With r2SCAN, we obtain for the 99Ru Mössbauer resonance in orthorhombic MnRuAl12 in Amm2 a δ(Ru) relative to metallic Ru of -0.26 mm/s, an electric quadrupole interaction parameter eQV_zz for ruthenium of 0.17 mm/s, an electric field gradient Vzz at Ru of 2.14 ×10²¹ V/m² and a (Vxx − Vyy)/Vzz at the Ru site of 0.06.